- La3Lu4YO12 (#6): r2SCAN net magnetic moment 0.00 μB/formula unit
- Sc6Co2In (#71): r2SCAN net magnetic moment 0.12 μB/formula unit
- Fe3Co2Ni (P-3m1): PBEsol net magnetic moment 12.66 μB/formula unit
- perovskite samarium scandate: HISS (remark: other calculations of this phase find no net moment) net magnetic moment 5.0 μB/formula unit
- Sc3ZrP4 (#12): r2SCAN net magnetic moment 0.00 μB/formula unit
- Mg3Mn3Se4Te2 (#156): HLE17 (remark: not the ground state) net magnetic moment 15.00 μB/formula unit
- Ba3V2O6 (#139): OFR2 (remark: another spin order may be lower) net magnetic moment 3.33 μB/formula unit
- PtBe (#123): r2SCAN net magnetic moment 0.00 μB/formula unit
- Mg7Zn3O10 (#47): r2SCAN net magnetic moment 0.00 μB/formula unit
- Cs2GeBr2Cl2 (#139): r2SCAN net magnetic moment 0.00 μB/formula unit
- NaSnN (#186): r2SCAN+rVV10 net magnetic moment 0.00 μB/formula unit
- LuMoO3 (#2): r2SCAN net magnetic moment 0.00 μB/formula unit
- Bi2MnGeTe5 (#156): HSE03 (remark: another spin order may be lower) net magnetic moment 5.00 μB/formula unit
- CsSr3Zn3Si20 (P42/mmc): r2SCAN net magnetic moment 0.00 μB/formula unit
- NaPb3PmO5 (P-6): r2SCAN (remark: 4f moments left out) net magnetic moment 0.00 μB/formula unit
- MoCo2Al (#225): LDA net magnetic moment 1.86 μB/formula unit
- BaFe2O2S2 (#69): r2SCAN net magnetic moment 0.00 μB/formula unit
- YSc3Ni4 (#166): r2SCAN net magnetic moment 0.00 μB/formula unit
- NaLaZr2O6 (Imm2): r2SCAN+rVV10 net magnetic moment 0.00 μB/formula unit
- L12 ScPt3 (#221): HSE06 net magnetic moment 0.00 μB/formula unit
- FeTiB2O6 (#71): r2SCAN+U net magnetic moment 0.00 μB/formula unit
- MgPt (R-3m): r2SCAN net magnetic moment 0.00 μB/formula unit
- VSnSe4 (#12): N12 (remark: other calculations of this phase find no net moment) net magnetic moment 0.58 μB/formula unit
- Mg5VRh6 (#65): r2SCAN net magnetic moment 0.00 μB/formula unit